At the r2SCAN level, Ba3La4O9 (R3) shows a Pugh's ductility index (B/G) of 3.01, a longitudinal speed of sound of 4.82 km/s, a shear wave velocity of 2.31 km/s, a mean acoustic wave velocity of 2.60 km/s, a Debye temperature of 286 K and a κ_min of 0.72 W/m·K.
At the r2SCAN+rVV10 level, TiTeSe4 (C2/m) shows a Pugh's ductility index (B/G) of 1.77, a longitudinal speed of sound of 3.27 km/s, a shear wave velocity of 1.86 km/s, a mean acoustic wave velocity of 2.07 km/s, a Debye temperature of 209 K and a κ_min of 0.45 W/m·K.
According to r2SCAN+U, Ba2YCu2CoO7 (Pmmm) has a Pugh's ductility index (B/G) of 1.93, a longitudinal speed of sound of 5.68 km/s, a shear wave velocity of 3.14 km/s, a mean acoustic wave velocity of 3.50 km/s, a Debye temperature of 439 K and a κ_min of 1.2 W/m·K.
According to r2SCAN+rVV10, InCl (Cmcm) has a Pugh's ductility index (B/G) of 2.34, a longitudinal speed of sound of 2.70 km/s, a shear wave velocity of 1.41 km/s, a mean acoustic wave velocity of 1.58 km/s, a Debye temperature of 155 K and a κ_min of 0.33 W/m·K.
According to r2SCAN, ZrNb2Mo2 (Cmcm) (remark: metallic, and in good metals electrons carry most of the heat) has a Pugh's ductility index (B/G) of 4.24, a longitudinal speed of sound of 5.09 km/s, a shear wave velocity of 2.16 km/s, a mean acoustic wave velocity of 2.44 km/s, a Debye temperature of 278 K and a κ_min of 0.77 W/m·K.
According to r2SCAN, Ti3Nb2Al3 (Immm) (remark: metallic, and in good metals electrons carry most of the heat) has a Pugh's ductility index (B/G) of 2.17, a longitudinal speed of sound of 6.40 km/s, a shear wave velocity of 3.42 km/s, a mean acoustic wave velocity of 3.82 km/s, a Debye temperature of 444 K and a κ_min of 1.1 W/m·K.
According to r2SCAN+rVV10, Gd2(C3H2O6)3·6H2O (R32) has a Pugh's ductility index (B/G) of 2.40, a longitudinal speed of sound of 5.04 km/s, a shear wave velocity of 2.61 km/s, a mean acoustic wave velocity of 2.92 km/s, a Debye temperature of 400 K and a κ_min of 1.2 W/m·K.
At the r2SCAN level, NaCdIn2(PO4)3 (C2/c) shows a Pugh's ductility index (B/G) of 2.13, a longitudinal speed of sound of 5.82 km/s, a shear wave velocity of 3.13 km/s, a mean acoustic wave velocity of 3.49 km/s, a Debye temperature of 445 K and a κ_min of 1.2 W/m·K.
According to r2SCAN, LiUN2 (I41/amd) has a Pugh's ductility index (B/G) of 2.35, a longitudinal speed of sound of 5.47 km/s, a shear wave velocity of 2.85 km/s, a mean acoustic wave velocity of 3.19 km/s, a Debye temperature of 400 K and a κ_min of 1.1 W/m·K.
At the r2SCAN level, Ba2Ga2SiO7 (P21) shows a Pugh's ductility index (B/G) of 2.19, a longitudinal speed of sound of 5.57 km/s, a shear wave velocity of 2.97 km/s, a mean acoustic wave velocity of 3.31 km/s, a Debye temperature of 396 K and a κ_min of 1.0 W/m·K.
At the r2SCAN+rVV10 level, AuSbS2 (P-1) shows a Pugh's ductility index (B/G) of 2.56, a longitudinal speed of sound of 2.56 km/s, a shear wave velocity of 1.30 km/s, a mean acoustic wave velocity of 1.45 km/s, a Debye temperature of 147 K and a κ_min of 0.33 W/m·K.
At the r2SCAN level, Ti2Pd6Pt (C2/m) (remark: metallic, and in good metals electrons carry most of the heat) shows a Pugh's ductility index (B/G) of 2.87, a longitudinal speed of sound of 5.03 km/s, a shear wave velocity of 2.45 km/s, a mean acoustic wave velocity of 2.76 km/s, a Debye temperature of 334 K and a κ_min of 0.91 W/m·K.
At the r2SCAN level, BaPd2Au (R-3m) shows a Pugh's ductility index (B/G) of 2.83, a longitudinal speed of sound of 3.54 km/s, a shear wave velocity of 1.73 km/s, a mean acoustic wave velocity of 1.95 km/s, a Debye temperature of 209 K and a κ_min of 0.51 W/m·K.
According to r2SCAN+rVV10, ordered BaTe0.2S0.8 (C2/m) has a Pugh's ductility index (B/G) of 1.74, a longitudinal speed of sound of 4.06 km/s, a shear wave velocity of 2.32 km/s, a mean acoustic wave velocity of 2.57 km/s, a Debye temperature of 235 K and a κ_min of 0.46 W/m·K.
According to r2SCAN, Y3ReO7 (C2221) has a Pugh's ductility index (B/G) of 1.91, a longitudinal speed of sound of 6.35 km/s, a shear wave velocity of 3.52 km/s, a mean acoustic wave velocity of 3.92 km/s, a Debye temperature of 495 K and a κ_min of 1.3 W/m·K.
According to r2SCAN, NbNi5 (F-43m) (remark: metallic, and in good metals electrons carry most of the heat) has a Pugh's ductility index (B/G) of 2.04, a longitudinal speed of sound of 6.41 km/s, a shear wave velocity of 3.49 km/s, a mean acoustic wave velocity of 3.89 km/s, a Debye temperature of 512 K and a κ_min of 1.5 W/m·K.
At the r2SCAN level, YNi4Zn8 (I4/mmm) (remark: metallic, and in good metals electrons carry most of the heat) shows a Pugh's ductility index (B/G) of 2.39, a longitudinal speed of sound of 4.99 km/s, a shear wave velocity of 2.58 km/s, a mean acoustic wave velocity of 2.89 km/s, a Debye temperature of 360 K and a κ_min of 0.99 W/m·K.
According to r2SCAN+rVV10, PCl3 (Pnma) has a Pugh's ductility index (B/G) of 1.93, a longitudinal speed of sound of 2.71 km/s, a shear wave velocity of 1.50 km/s, a mean acoustic wave velocity of 1.67 km/s, a Debye temperature of 165 K and a κ_min of 0.35 W/m·K.
According to r2SCAN, HfZrSn (P-62m) (remark: metallic, and in good metals electrons carry most of the heat) has a Pugh's ductility index (B/G) of 2.04, a longitudinal speed of sound of 4.52 km/s, a shear wave velocity of 2.46 km/s, a mean acoustic wave velocity of 2.75 km/s, a Debye temperature of 289 K and a κ_min of 0.66 W/m·K.
At the r2SCAN level, Rb2NbF6 (P-3m1) shows a Pugh's ductility index (B/G) of 2.03, a longitudinal speed of sound of 3.48 km/s, a shear wave velocity of 1.90 km/s, a mean acoustic wave velocity of 2.12 km/s, a Debye temperature of 246 K and a κ_min of 0.62 W/m·K.
According to r2SCAN, Sc10Ga3Sb3 (P-62m) (remark: metallic, and in good metals electrons carry most of the heat) has a Pugh's ductility index (B/G) of 1.37, a longitudinal speed of sound of 5.70 km/s, a shear wave velocity of 3.47 km/s, a mean acoustic wave velocity of 3.83 km/s, a Debye temperature of 407 K and a κ_min of 0.90 W/m·K.
At the r2SCAN level, SrV2O6 (Pnma) shows a Pugh's ductility index (B/G) of 1.86, a longitudinal speed of sound of 5.86 km/s, a shear wave velocity of 3.28 km/s, a mean acoustic wave velocity of 3.65 km/s, a Debye temperature of 469 K and a κ_min of 1.3 W/m·K.
At the r2SCAN+rVV10 level, Ba3AgIn (Cmcm) (remark: metallic, and in good metals electrons carry most of the heat) shows a Pugh's ductility index (B/G) of 1.82, a longitudinal speed of sound of 2.43 km/s, a shear wave velocity of 1.37 km/s, a mean acoustic wave velocity of 1.52 km/s, a Debye temperature of 131 K and a κ_min of 0.24 W/m·K.
According to r2SCAN+rVV10, ordered Rb0.5K0.5ZnSb (P-3m1) has a Pugh's ductility index (B/G) of 1.39, a longitudinal speed of sound of 3.67 km/s, a shear wave velocity of 2.22 km/s, a mean acoustic wave velocity of 2.46 km/s, a Debye temperature of 231 K and a κ_min of 0.45 W/m·K.
At the r2SCAN level, CuZn3Al12 (P4/mmm) (remark: metallic, and in good metals electrons carry most of the heat) shows a Pugh's ductility index (B/G) of 2.67, a longitudinal speed of sound of 5.96 km/s, a shear wave velocity of 2.98 km/s, a mean acoustic wave velocity of 3.34 km/s, a Debye temperature of 399 K and a κ_min of 1.1 W/m·K.
At the r2SCAN level, Sc4Ru3Ag (R-3m) (remark: metallic, and in good metals electrons carry most of the heat) shows a Pugh's ductility index (B/G) of 2.35, a longitudinal speed of sound of 5.42 km/s, a shear wave velocity of 2.82 km/s, a mean acoustic wave velocity of 3.16 km/s, a Debye temperature of 366 K and a κ_min of 0.93 W/m·K.
At the r2SCAN level, HfPdAg (I4mm) (remark: metallic, and in good metals electrons carry most of the heat) shows a Pugh's ductility index (B/G) of 2.61, a longitudinal speed of sound of 4.32 km/s, a shear wave velocity of 2.17 km/s, a mean acoustic wave velocity of 2.44 km/s, a Debye temperature of 279 K and a κ_min of 0.71 W/m·K.
According to r2SCAN, Ba3Sn2 (P43212) has a Pugh's ductility index (B/G) of 1.73, a longitudinal speed of sound of 3.03 km/s, a shear wave velocity of 1.73 km/s, a mean acoustic wave velocity of 1.93 km/s, a Debye temperature of 167 K and a κ_min of 0.31 W/m·K.
According to r2SCAN, Mn4FeCo3 (Immm) (remark: metallic, and in good metals electrons carry most of the heat) has a Pugh's ductility index (B/G) of 1.61, a longitudinal speed of sound of 5.95 km/s, a shear wave velocity of 3.47 km/s, a mean acoustic wave velocity of 3.85 km/s, a Debye temperature of 499 K and a κ_min of 1.4 W/m·K.
According to r2SCAN+U, Ca2MnO3 (Immm) has a Pugh's ductility index (B/G) of 1.73, a longitudinal speed of sound of 7.57 km/s, a shear wave velocity of 4.33 km/s, a mean acoustic wave velocity of 4.81 km/s, a Debye temperature of 612 K and a κ_min of 1.7 W/m·K.
According to r2SCAN, ZrCu2Ga2 (I4/mmm) (remark: metallic, and in good metals electrons carry most of the heat) has a Pugh's ductility index (B/G) of 2.56, a longitudinal speed of sound of 5.08 km/s, a shear wave velocity of 2.58 km/s, a mean acoustic wave velocity of 2.89 km/s, a Debye temperature of 346 K and a κ_min of 0.92 W/m·K.
At the r2SCAN+rVV10 level, BaCoP (P4/nmm) (remark: metallic, and in good metals electrons carry most of the heat) shows a Pugh's ductility index (B/G) of 1.89, a longitudinal speed of sound of 3.38 km/s, a shear wave velocity of 1.88 km/s, a mean acoustic wave velocity of 2.10 km/s, a Debye temperature of 215 K and a κ_min of 0.47 W/m·K.